Simulation summary

Within r2SCAN meta-GGA, Mn2NbSn (space group Fm-3m) is found to have a cell volume V (16 atoms) of 265.3 Å³.

Pt₇Co₂ (space group P3̄1m) was studied in AM05, where its cell volume V (Z = 1) equals 127.0 Å³ and its volume per atom equals 14.11 Å³.